Calculated properties

Task: estimate the r²SCAN result for AgTaTeO6 (P-31c).
Answer: highest polar longitudinal frequency 696 cm-1

Q: What does r²SCAN+rVV10 give for AuCsI2 (C2/m, No. 12)?
A: The nearest neighbours (Au–I) is 2.57 Å and the nearest neighbours (Cs–Au) is 3.90 Å.

Task: estimate the r²SCAN+rVV10 result for C16H26N2O7 (P1, No. 1).
Answer: mean Bader basin volume (C) 8.2 Å³, mean Bader basin volume (H) 5.2 Å³, mean Bader basin volume (O) 16.8 Å³ and mean Bader basin volume (N) 12.2 Å³

Q: What does r²SCAN give for GaZn2Cu8 (C2/m, No. 12)?
A: The permittivity at 633 nm (ε1) is -15 and the permittivity at 633 nm (ε2) is 2.9.

Q: What does r²SCAN give for a random substitutional alloy of (InxAl1−x)2O3 (x = 0.375) (R-3c, No. 167)?
A: The mean nearest neighbour distances (In–O) is 2.15 Å and the mean nearest neighbour distances (Al–O) is 1.96 Å.

Task: estimate the r²SCAN+rVV10 result for the (20-21) surface of Mg(OH)Cl (P63mc).
Answer: surface energy 0.54 J/m2

Task: estimate the HSE result for GePtO4 (I4_1md, No. 109).
Answer: calculated band gap 2.83 eV

Task: estimate the r²SCAN result for SrAu2Zn (Pnma).
Answer: field gradient Vzz (Sr) -3.01 ×10²¹ V/m², field gradient's asymmetry (Sr) 0.87, quadrupole coupling size (Sr) 22.2 MHz, highest NQR line (Sr) 3.46 MHz, field gradient Vzz (Zn) 5.30 ×10²¹ V/m² and field gradient's asymmetry (Zn) 0.13

Q: What does r²SCAN give for SnIn2S (I-42d, No. 122) ((001) in-plane biaxial strain of +1.5%)?
A: The lowest optical phonon at the zone centre (negative if imaginary) is 43.43 cm⁻¹.

Q: What does r²SCAN+rVV10 give for amorphous Ti50Hf30La20 oxide (remark: a learned potential made the glass)?
A: The Cahill-Pohl minimum thermal conductivity at 300 K is 0.97 W/(m K), the Cahill-Pohl minimum thermal conductivity at high temperature is 1.1 W/(m K), the longitudinal speed of sound is 5.29 km/s and the transverse speed of sound is 2.72 km/s.

Task: estimate the r²SCAN+rVV10 result for KMo3S3 (P63/m).
Answer: volume 20.7 Å³/atom

Q: What does r²SCAN give for Np3NiRb2O12 (R-3m, No. 166)?
A: The electron mass (in the ab plane) is 37 m_e.

Task: estimate the r²SCAN + SOC result for hole transport in GaBa2HP4O14 (P-1, No. 2).
Answer: highest power factor over relaxation time (300 K) 8.8 ×10¹⁰ W/(m K² s), highest power factor over relaxation time (600 K) 10 ×10¹⁰ W/(m K² s) and highest power factor over relaxation time (900 K) 10 ×10¹⁰ W/(m K² s)

Task: estimate the r²SCAN+U+rVV10 result for RbMgCoCl5 (C2/c).
Answer: electrons per atom (filled shells, Rb 4p) 6.0, band centre from the valence band top (filled shells, Rb 4p) -8.37 eV, electrons per atom (filled shells, Co 3d) 7.2, band centre from the valence band top (filled shells, Co 3d) -2.70 eV, electrons per atom (filled shells, Cl 3p) 5.7 and band centre from the valence band top (filled shells, Cl 3p) -1.57 eV

Task: estimate the r²SCAN shifted to the HSE06 gap + SOC result for Pb2Cd2Rb3Cs (Pm, No. 6).
Answer: calculated onset above band gap 0.36 eV, onset of direct absorption at 10 per μm 1.26 eV, direct absorption at 589 nm 61 per μm and efficiency of an ideal solar cell 0.5 μm thick by direct absorption 6.5 %

Task: estimate the r²SCAN result for CaMg2S3O12 (P6_3/m, No. 176).
Answer: mean electron mass 0.71 m_e

Q: What does HSE give for CdTlKF4 (I4mm, No. 107)?
A: The calculated band gap is 5.15 eV.

Task: estimate the r²SCAN result for C11H11IN4O (P-1, No. 2).
Answer: r2SCAN gap without the coupling 1.88 eV

Task: estimate the r²SCAN result for rhombohedral NaAsF6 (R-3, No. 148).
Answer: mean phonon frequency (Na) 186 cm-1, mean phonon frequency (As) 351 cm-1 and mean phonon frequency (F) 348 cm-1

Q: What does r²SCAN give for Hf4C3N (R-3m, No. 166)?
A: The root-mean-square Fermi velocity is 8.55 10⁵ m/s, the plasma frequency along a is 5.19 eV, the plasma frequency along b is 5.19 eV and the plasma frequency along c is 3.59 eV.

Q: What does r²SCAN give for LiNpSeS (R3m)?
A: The net moment is 1.00 μB/atom.

Q: What does r²SCAN+U give for CrAcSbO6 (Cc, No. 9)?
A: The electron mass (at 24° from [101]) is 5.7 m_e.

Task: estimate the r²SCAN + SOC result for BiLa3Se6 (Cmc2_1, No. 36).
Answer: valence spin splitting 0.00 meV, valence spin splitting coefficient α 0.13 eV Å, conduction spin splitting 120 meV and conduction spin splitting coefficient α 0.72 eV Å

Q: What does r²SCAN+rVV10 give for HgTe (Pnma, No. 62)?
A: The elastic constant (C44) is 10.8 GPa, the elastic constant (C55) is 14.3 GPa and the elastic constant (C66) is 6.8 GPa.

Task: estimate the r²SCAN shifted to the HSE06 gap result for Ga2ZnSe2S2 (P1, No. 1).
Answer: refractive index at long wavelengths 2.46, electronic permittivity 6.03, refractive index at 589 nm 2.60, birefringence at long wavelengths 0.028, birefringence at 589 nm 0.041 and Abbe number 13

Q: What does r²SCAN give for Ga4Pt6Sr (P-6m2, No. 187)?
A: The shear modulus is 52.5 GPa, the Young's modulus is 142 GPa, the Poisson ratio is 0.36, the density is 13.9 g/cm³, the hydrostatic bulk modulus is 165 GPa and the universal anisotropy index is 0.02.

Q: What does r²SCAN with HSE06 band edges give for a substitutional nitrogen impurity at the oxygen site in RbZn4B3O9 (P2/c, No. 13) (at (x, y, z) = (0.27, 0.3, 0.04), Wyckoff 4g)?
A: The emission width at 300 K (electron capture at charge 0) is 0.74 eV.

Q: What does r²SCAN give for ZnYCa2 (P4mm, No. 99)?
A: The resistivity times mean free path along worst axis is 35.6 ×10⁻¹⁶ Ω m² and the spin polarisation of current is -49 %.

Task: estimate the r²SCAN with HSE06 band edges result for a substitutional chlorine impurity at the oxygen site in Th2O9P2 (Cmce, No. 64) (4a site, fractional coordinates 0, 0, 0, growth limit where the defect forms most readily).
Answer: formation energy with Fermi level in mid gap 0.48 eV

Q: What does HSE12s give for MoTaHf2Si2 (Pmc2_1, No. 26)?
A: The density of states within about 0.4 eV of the Fermi level is 0.217 states/eV per atom.

Q: What does GGA-PBEsol give for BaO2 (Cmcm)?
A: The energy of formation is -1.93 eV/atom.
Measurements on BaO2 (I4/mmm) find a formation enthalpy of -629.7 kJ/mol (298 K).

Q: What does r²SCAN and r²SCAN+rVV10 give for ordered Hg0.25Cd0.75S (P-43m, No. 215) (remark: signs depend on the cell's orientation)?
A: The electrons' part of the Pockels coefficient (r41) is -2.84 pm/V.